First-principles data

| Crystal | Symmetry | System | Theory | Lowest optical phonon at the zone centre (negative if imaginary) [cm⁻¹] |
|---|---|---|---|---|
| Sc3Pd2Ni | P4/mmm | -2% uniaxial strain along [110] | r2SCAN | 74.00 |